| Formula | Symmetry | Case | Method | Remark | Result |
|---|---|---|---|---|---|
| orthorhombic Cu2NaSe4Ta | Ama2, no. 40 | - | r2SCANh | - | theoretical least direct gap 2.42 eV; density 5.11 g/cm³ |
| orthorhombic PoS3Sr | Pna21, no. 33 | - | r2SCAN+rVV10 | - | energy above hull 0.0 meV/atom; cohesive energy 3.75 eV/atom; density 4.89 g/cm³; formation energy with spin-orbit coupling -0.951 eV/atom |
| B5C2 | P21/c | - | the RPA on formation and cohesion (on r2SCAN's orbitals) | - | formation energy by the RPA -0.13 eV per atom; cohesive energy by the RPA 6.16 eV per atom |
| trigonal Al4Fe3Mn2 | P-3m1, no. 164 | - | r2SCAN+DMFT at 600 K with a fixed double counting | - | daylight transmittance of a metal's 10 nm film by DMFT 30 %; paramagnet's gap in DMFT's optics 0.0 eV; weight of the conductivity under 0.5 eV by DMFT, as a share of the bands' 73 %; absorption coefficient at 5000 nm by DMFT 25.7 per μm; reflectance at 5000 nm by DMFT 82 %; solar absorptance of a flat surface by DMFT 45.3 % |
| LiNb8O10 | I41/amd | - | hybrid DFT (HSE06) | - | theoretical band gap 0.00 eV |
| Nd(OH)2Cl | P21/m | - | DFT (r2SCAN) | 4f levels left out | energy above hull 0.0 meV/atom; density 4.65 g/cm³ |
| cubic Cr3Rh | Pm-3n, no. 223 | - | DFT (r2SCAN) | - | highest mode slope 2.6 cm-1/GPa; highest mode Gruneisen parameter 1.13; least Gruneisen parameter of modes from 50 cm-1 1.07; bulk modulus 117 GPa |
| orthorhombic CuKS | Pnma, no. 62 | phosphorus replacing sulfur (P_S), in the growth that favours it most | r2SCAN+rVV10 with HSE06 band edges | - | formation energy with Fermi level at valence band top (charge 0) 1.74 eV; formation energy with Fermi level at valence band top (charge -1) 3.41 eV |
| orthorhombic O4OsRh | Cmmm, no. 65 | - | DFT (r2SCAN) | - | sizes of spin moments (with spin-orbit coupling, Os) 0.19 μB |
| monoclinic magnesium manganese(III) oxide | Cm, no. 8 | (110)-oriented surface, top layer a half layer of Mn, then Mg, from the bulk band edges | r2SCAN+U | - | surface electron affinity 2.88 eV |
| hexagonal GaOPSr | P63mc, no. 186 | conduction electrons | r2SCAN with spin–orbit coupling | - | Seebeck coefficient at 900 K (doping 1e+18 per cm³) -684 μV/K; Seebeck coefficient at 900 K (doping 1e+19 per cm³) -486 μV/K; Seebeck coefficient at 900 K (doping 1e+20 per cm³) -291 μV/K; Seebeck coefficient at 900 K (doping 1e+21 per cm³) -117 μV/K |
| trigonal Ba3CaO9Tc2 | P-3m1, no. 164 | - | DFT (r2SCAN) | - | mean Bader basin volume (Ba) 22.0 Å³; mean Bader basin volume (Ca) 10.5 Å³; mean Bader basin volume (Tc) 9.6 Å³; mean Bader basin volume (O) 12.8 Å³ |